DFT results

| formula | space group | method | remark | result |
|---|---|---|---|---|
| LiCa2In | Cmcm | r²SCAN | - | cell volume V (16 atoms) 468.8 Å³; volume per atom 29.30 Å³ |
| ZrSe | P4/nmm | r2SCAN-L | - | cell volume V 84.15 Å³; number of formula units Z 2 |
| NaSbO₂ | C2/c | PET-OMat-S (machine-learned potential) | - | cell volume V 256.7 Å³; number of formula units Z 4; volume per atom 16.04 Å³ |
| Ag3PO4 | P-3m1 | rVV10 | - | cell volume V 228.2 Å³; number of formula units Z 2; volume per atom 14.27 Å³ |
| Cu₄Au₂Pt | Cmmm | EAM (force field) | doubtful: it relaxed to a cell whose proportions differ from the given one's by over 8% | cell volume V (14 atoms) 192.2 Å³ |
| TiBaK₂S₅ | P2₁ | rev-vdW-DF2 | - | cell volume V 446.2 Å³; number of formula units Z 2 |
| PdGeP | P2₁3 | r²SCAN | - | cell volume V 206.4 Å³; number of atoms in the cell 12; volume per atom 17.20 Å³ |
| TiSi | P2₁/m | PET-MAD-S 1.6 (machine-learned potential) | - | cell volume V 59.27 Å³; number of atoms in the cell 4 |